formula & symmetry & functional & remark & result \\
\hline
LaMgZn$_2$ & Amm2 & MACE-MPA-0 (machine-learned potential) & doubtful: it relaxed to a cell whose proportions differ from the given one's by over 8% & volume 23.2 Å³/atom \\
cubic AlP(110)/rhombohedral ZnSnF$_6$(01-12) junction, fit 2 & - & r2SCAN+rVV10 & - & work of separation 1.03 J/m²; shortest distance across 1.79 Å; interface dipole -1.59 eV \\